Calculated properties

Formula, Space group, Theory, Result
rock-salt TiN, Fm-3m, PBE, volume of the unit cell 76.72 Å³; number of formula units Z 4
ordered SrHf0.5Ti0.5O3, Fm-3m, PBEsol, volume of the unit cell (40 atoms) 514.3 Å³; volume per atom 12.86 Å³
ordered Sr0.5Ca1.5Ge3, Pm, HISS, volume of the unit cell 284.8 Å³; number of atoms in the cell 10; volume per atom 28.48 Å³
EuBiW2O9, Pnma, revPBE+D3, volume of the unit cell 743.6 Å³; number of formula units Z 4
CaNb2S4, Pbcm, r2SCAN, volume of the unit cell (28 atoms) 560.8 Å³
TiO2-II, Pbcn, r2SCAN, volume of the unit cell (12 atoms) 122.5 Å³
Zn4S2SeTe, Pm, LDA, volume of the unit cell 171.8 Å³; number of atoms in the cell 8
CaSiF6, Fm-3m, HSE06, volume of the unit cell 491.3 Å³; number of formula units Z 4